Calculated properties

orthorhombic MgPd4Ag [No. 65]
functional: r2SCAN
palladium 4d occupation number per atom: 9.5
centre of gravity of the occupied Pd 4d states with respect to the Fermi energy: -2.33 eV
silver 4d occupation number per atom: 9.8
centre of gravity of the occupied Ag 4d states with respect to the Fermi energy: -4.72 eV